Simulation summary

According to r2SCAN, rhombohedral Pd1 Pt2 Sc4 Zn1 (R3̄m, rhombohedral) has an optical absorption per unit volume of a small spherical particle in water between 400 and 700 nm of 27 μm²/μm³ and an optical absorption per unit volume of a small spherical particle in water between 700 and 1350 nm of 7.3 μm²/μm³.
According to r2SCAN, orthorhombic Al1 Ga1 Hf1 (Imma, orthorhombic) has an optical absorption per unit volume of a small spherical particle in water between 400 and 700 nm of 9.7 μm²/μm³ and an optical absorption per unit volume of a small spherical particle in water between 700 and 1350 nm of 3.3 μm²/μm³.
At the r2SCAN level, orthorhombic Ca3 Cu7 Ge4 (Imm2, orthorhombic) shows an optical absorption per unit volume of a small spherical particle in water between 400 and 700 nm of 16 μm²/μm³ and an optical absorption per unit volume of a small spherical particle in water between 700 and 1350 nm of 5.4 μm²/μm³.
According to r2SCAN, tetragonal Cu1 Pd9 Zr2 (P4/mmm, tetragonal) has an optical absorption per unit volume of a small spherical particle in water between 400 and 700 nm of 9.7 μm²/μm³ and an optical absorption per unit volume of a small spherical particle in water between 700 and 1350 nm of 4.4 μm²/μm³.
At the r2SCAN level, GdPd2Si2 (I4/mmm) shows an optical absorption per unit volume of a small spherical particle in water between 400 and 700 nm of 27 μm²/μm³ and an optical absorption per unit volume of a small spherical particle in water between 700 and 1350 nm of 6.1 μm²/μm³.
According to r2SCAN, rhombohedral Co2 H6 Pa1 V1 (R3̄m, rhombohedral) has an optical absorption per unit volume of a small spherical particle in water between 400 and 700 nm of 12 μm²/μm³ and an optical absorption per unit volume of a small spherical particle in water between 700 and 1350 nm of 4.9 μm²/μm³.
According to r2SCAN, Zr3CoAl3Si2 (P-62m) has an optical absorption per unit volume of a small spherical particle in water between 400 and 700 nm of 11 μm²/μm³ and an optical absorption per unit volume of a small spherical particle in water between 700 and 1350 nm of 3.9 μm²/μm³.
According to r2SCAN, orthorhombic Au2 Hg2 In1 La3 Pd1 (Amm2, orthorhombic) has an optical absorption per unit volume of a small spherical particle in water between 400 and 700 nm of 22 μm²/μm³ and an optical absorption per unit volume of a small spherical particle in water between 700 and 1350 nm of 5.1 μm²/μm³.
At the r2SCAN level, hexagonal Ga3 Ge2 In3 Pt1 (P6̄2m, hexagonal) shows an optical absorption per unit volume of a small spherical particle in water between 400 and 700 nm of 7.4 μm²/μm³ and an optical absorption per unit volume of a small spherical particle in water between 700 and 1350 nm of 1.9 μm²/μm³.
At the r2SCAN level, tetragonal Co6 Mo1 V1 (P4/mmm, tetragonal) shows an optical absorption per unit volume of a small spherical particle in water between 400 and 700 nm of 6.6 μm²/μm³ and an optical absorption per unit volume of a small spherical particle in water between 700 and 1350 nm of 1.9 μm²/μm³.
According to r2SCAN, tetragonal Sc2 Si2 W1 (P4/mbm, tetragonal) has an optical absorption per unit volume of a small spherical particle in water between 400 and 700 nm of 13 μm²/μm³ and an optical absorption per unit volume of a small spherical particle in water between 700 and 1350 nm of 6.3 μm²/μm³.
According to r2SCAN, rhombohedral In4 O8 Sr1 Y1 (R3m, rhombohedral) has an optical absorption per unit volume of a small spherical particle in water between 400 and 700 nm of 5.7 μm²/μm³ and an optical absorption per unit volume of a small spherical particle in water between 700 and 1350 nm of 9.8 μm²/μm³.